Calculated properties

## triclinic Nb2TaTi4Hf2 (P-1, triclinic)
r2SCAN results
quadrupole coupling size (Ta): 872 MHz
highest NQR line (Ta): 167 MHz
field gradient Vzz (Nb): -5.20 ×10²¹ V/m²
field gradient's asymmetry (Nb): 0.61
quadrupole coupling size (Nb): 40.3 MHz
highest NQR line (Nb): 6.50 MHz

## tetragonal BiAl2Sb (I-42d, tetragonal)
r²SCAN+rVV10 results
mean on site force constant (Al): 124 N/m
mean on site force constant (Bi): 132 N/m
mean on site force constant (Sb): 142 N/m

## tetragonal BiHf2 (I4/mmm, tetragonal)
r2SCAN results
quadrupole coupling size (Bi): 247 MHz
highest NQR line (Bi): 41.2 MHz

## CaRh2Ga2 (P4/nmm)
r2SCAN results
absorption of a small sphere in water (400 to 700 nm): 22 μm²/μm³
absorption of a small sphere in water (700 to 1350 nm): 5.0 μm²/μm³